DFT results

crystal, symmetry, functional, spin magnetization μ₀M [T]
Hf6FeSi2, P-62m, r²SCAN with spin–orbit coupling, 0.16
LaCoNiP2, I-4m2, r²SCAN with spin–orbit coupling, 0.25
MnSnS2, R-3m, r²SCAN with spin–orbit coupling, 0.51
V4Rh5Pt4, I4/m, r²SCAN with spin–orbit coupling, 0.16
FeIrSi, Pnma, r²SCAN with spin–orbit coupling, 0.84